At the r²SCAN level, Sr2Rh2Ga (C2/c) shows a field gradient Vzz (Ga) of -7.31 ×10²¹ V/m², a field gradient's asymmetry (Ga) of 0.81, a quadrupole coupling size (Ga) of 30.2 MHz and a highest NQR line (Ga) of 16.7 MHz.

At the HSE level, tungsten substituting for germanium in germanium-oxygen glass (33.3 at.% Ge and 66.7 at.% O) (mean across sites) (remark: this method failed its lab check; a learned potential made the glass) shows an effective correlation energy U (charge +1) of 0.45 eV and an effective correlation energy U (charge 0) of 1.55 eV.